{"formula": "YGe3(010) (Cmcm) grown on La(110) (Fm-3m)", "xc": "r2SCAN+rVV10", "closest atomic contact across the interface [Å]": 2.94, "CPD [eV]": 2.22}
{"formula": "SrNiRuGe2", "sg": "I-4m2, tetragonal", "case": "(001)-plane biaxial strain: -3%", "xc": "DFT-HSE06", "frequency of the lowest Γ-point optical mode (negative values denote imaginary frequencies) [cm⁻¹]": 133.7}
{"formula": "Zr2SbSe2", "sg": "R-3m, rhombohedral", "xc": "r2SCAN+rVV10", "intensity reflection coefficient at 450 nm [%]": 36, "intensity reflection coefficient at 550 nm [%]": 38, "intensity reflection coefficient at 633 nm [%]": 37, "intensity reflection coefficient at 650 nm [%]": 36}
{"formula": "RbRu(SO4)2", "sg": "C2/m, monoclinic", "xc": "DFT-r2SCAN", "hole effective mass along [100] [m_e]": 4.8, "hole effective mass along the b axis [m_e]": 6.7}